Calculated properties

## tetragonal Nb$_5$In (space group P4/mmm)
r²SCAN results
main component V$_{zz}$ of the EFG tensor at In: -5.68 ×10²¹ V/m²
In-site field-gradient asymmetry parameter: 0.00
In quadrupolar coupling magnitude: 106 MHz
highest In NQR frequency: 17.7 MHz

## Li3BN2 (space group P21/c)
r²SCAN results
main component V$_{zz}$ of the EFG tensor at B: -3.60 ×10²¹ V/m²
B-site field-gradient asymmetry parameter: 0.02
B quadrupolar coupling magnitude: 3.53 MHz
highest B NQR frequency: 1.76 MHz

## tetragonal YCo$_2$Ge$_2$ (space group P4/nmm)
r²SCAN results
main component V$_{zz}$ of the EFG tensor at Y: 1.92 ×10²¹ V/m²
Y-site field-gradient asymmetry parameter: 0.24

## hexagonal Zr$_3$Rh$_2$Sn$_3$ (space group P-62m)
r²SCAN results
main component V$_{zz}$ of the EFG tensor at Zr: 7.72 ×10²¹ V/m²
Zr-site field-gradient asymmetry parameter: 0.25
Zr quadrupolar coupling magnitude: 32.8 MHz
highest Zr NQR frequency: 9.73 MHz
main component V$_{zz}$ of the EFG tensor at Rh: 4.93 ×10²¹ V/m²
Rh-site field-gradient asymmetry parameter: 0.00

## monoclinic Ag$_2$Ga$_3$ (space group C2/c)
r²SCAN results
main component V$_{zz}$ of the EFG tensor at Ag: -3.66 ×10²¹ V/m²
Ag-site field-gradient asymmetry parameter: 0.34

## monoclinic Na$_5$InS$_4$ (space group P2$_1$/m)
r²SCAN results
main component V$_{zz}$ of the EFG tensor at In: -1.62 ×10²¹ V/m²
In-site field-gradient asymmetry parameter: 0.67
In quadrupolar coupling magnitude: 30.2 MHz
highest In NQR frequency: 4.84 MHz

## rhombohedral Zr$_2$CSb (space group R-3m)
r²SCAN results
main component V$_{zz}$ of the EFG tensor at Sb: -21.5 ×10²¹ V/m²
Sb-site field-gradient asymmetry parameter: 0.00
Sb quadrupolar coupling magnitude: 282 MHz
highest Sb NQR frequency: 84.7 MHz

## triclinic C$_{18}$H$_{16}$ClN$_3$O$_2$ (space group P-1)
r2SCAN+rVV10 results
main component V$_{zz}$ of the EFG tensor at Cl: 33.8 ×10²¹ V/m²
Cl-site field-gradient asymmetry parameter: 0.14
Cl quadrupolar coupling magnitude: 66.8 MHz
highest Cl NQR frequency: 33.5 MHz